First-principles data

CuAu-type NbIr; r²SCAN; volume of the unit cell (Z = 1): 31.71 Å³
ScPb$_2$TaO$_6$ (space group P4/mmm); MACE-MPA-0 (machine-learned potential); volume of the conventional unit cell (Z = 1): 138.5 Å³
Rb2PbCl6 (space group P-3m1); HSE06; unit cell volume: 289.7 Å³; number of atoms in the cell: 9; volume per atom: 32.19 Å³
GaSBr (space group Amm2); rev-vdW-DF2; cell volume V: 169.6 Å³; number of formula units Z: 2
Zn$_2$GaGe$_2$As$_5$ (space group C2); r²SCAN; cell volume V (20 atoms): 452.0 Å³
SrGeSe$_2$ (space group Pmc2$_1$); r2SCAN+rVV10; volume of the unit cell (8 atoms): 206.5 Å³; volume per atom: 25.81 Å³
InGa$_4$PAs$_4$ (space group R3m); HSE06; unit cell volume (hexagonal axes, 30 atoms): 704.5 Å³; volume per atom: 23.48 Å³
LiLuNiSi (space group F$\bar{4}$3m); LAK; volume of the conventional unit cell: 232.3 Å³; number of atoms in the cell: 16
Cs$_2$AgScF$_6$ (space group Fm$\bar{3}$m); r2SCAN+rVV10; unit cell volume (40 atoms): 706.4 Å³
vanadium pentoxide (V$_2$O$_5$) (space group Imm2); r2SCAN+U; unit-cell volume (Z = 2): 179.3 Å³
NbRh$_3$Al$_2$ (space group P4/mmm); r²SCAN; conventional cell volume (6 atoms): 84.06 Å³
Co$_3$Rh$_5$Zn$_4$B$_4$ (space group P1); r²SCAN; volume of the unit cell (Z = 1): 178.4 Å³